First-principles data

When NbTaC2 [P4/nmm, tetragonal] is calculated with PET-OMAD-S (machine-learned potential), the unit cell volume is 87.89 Å³ and the number of formula units Z is 2.
We ran r2SCAN on AuScO2 [P63/mmc, hexagonal] and found that its cell volume V (8 atoms) is 110.4 Å³.
We ran PBEsol on Sc4As3Te [Cmmm] and found that its unit-cell volume (16 atoms) is 334.4 Å³ and its volume per atom is 20.90 Å³.
We ran PET-OMat-S (machine-learned potential) on NbWAl6 [Cmmm, orthorhombic] and found that its unit-cell volume is 249.2 Å³ and its number of formula units Z is 2.
We ran r2SCAN on RbIrS2 [R3m, rhombohedral] and found that its volume of the unit cell (hexagonal axes) is 254.9 Å³ and its number of atoms in the cell is 12.
We ran mBEEF on ZnCu4S4Te [I-4] and found that its unit cell volume is 385.9 Å³ and its number of formula units Z is 2.
We ran r2SCAN on Li2SiAs2 [Fdd2, orthorhombic] and found that its volume of the conventional unit cell is 778.8 Å³ and its number of atoms in the cell is 40.
When TiGeO4 [Cmmm, orthorhombic] is calculated with rigid-ion Morse (force field), the unit cell volume is 119.1 Å³, the number of formula units Z is 2 and the volume per atom is 9.924 Å³.